Simulation summary

- dry ice (CO₂): r²SCAN+rVV10 E_hull 0.0 meV/atom, E_coh 5.85 eV atom⁻¹, mass density 1.81 g/cc [experiment: density = 1560 kg/m³ (dry ice)]
- hexagonal AcZn₃As₃ (actinium zinc arsenide) (P6₃/mmc, hexagonal), temperature: 600: PET-OMat, anharmonic (SCPH), on a structure that the potential relaxed and DFT didn't MLIP-based SCPH lowest static phonon frequency of the superlattice at 600 K -9 cm-1, SCPH static frequency of the lowest cell-doubling phonon at 600 K with an MLIP 43 cm-1, static frequency of the lowest Γ-point optical phonon at 600 K from SCPH with a machine-learned potential -9 cm-1, static SCPH frequency of the lowest zone-center optical mode (when polar) at 600 K using an MLIP -9 cm-1, anharmonicity score σ^A with quantum zero-point fluctuations at 600 K from SCPH using an MLIP 0.41, volume at 600 K from SCPH with a machine-learned potential 24.59 Å³ per atom
- tetragonal intermetallic WCuAl₂ (P4/mmm, tetragonal): LAK volume 14.2 Å³ per atom
- HfO2 (Pbca): r2SCAN ωLO,max 797 cm-1
- rhombohedral LuMg₂Cr₃S₈ (lutetium magnesium chromium sulfide) (R3̄m, rhombohedral): r2SCAN E_hull 37 meV/atom, E_coh 4.43 eV atom⁻¹, mass density 3.78 g/cc
- monoclinic MgP₂O₆ (C2/c, monoclinic), valence-band holes: HSE06+SOC (S²σ/τ)_max at T = 300 K 11 ×10¹⁰ W/(m K² s), (S²σ/τ)_max at T = 600 K 11 ×10¹⁰ W/(m K² s), (S²σ/τ)_max at T = 900 K 10 ×10¹⁰ W/(m K² s)
- hexagonal Ca₃PdAl₃Ge₂ (calcium palladium aluminum germanide) (P6̄2m, hexagonal): r2SCAN volume-normalized absorption cross section of a small nanosphere in water (400–700 nm) 15 μm²/μm³, volume-normalized absorption cross section of a small nanosphere in water (700–1350 nm) 4.8 μm²/μm³
- cubic CsPaO₃ (cesium protactinium oxide) (Pm3̄m, cubic): r²SCAN shifted to the HSE06 gap energy at which direct absorption first reaches 10 per micrometre 5.48 eV, absorption coefficient at 589 nm from direct transitions 0.00 per μm, ideal solar cell efficiency for a 0.5 μm thick absorber with direct absorption only 0.0 %
- RbY2AgS4 (Cmcm): r²SCAN+rVV10 calculated E_gap 1.65 eV
- hcp Os, 189Os nuclear gamma resonance (NGR) spectrum: r2SCAN δ(Os) relative to the ¹⁸⁹Ir source -0.57 mm/s
- YScGa2 (Amm2): r2SCAN Ga 4p orbital occupancy per atom 2.5, DOS-weighted average of E − EF over occupied Ga 4p states -2.01 eV
- tetragonal YbAgAuSi₂ (ytterbium silver gold silicide) (I4̄m2, tetragonal): r2SCAN reflectance at 450 nm 43 %, reflectance at 550 nm 43 %, reflectance at 633 nm 44 %, reflectance at 650 nm 43 %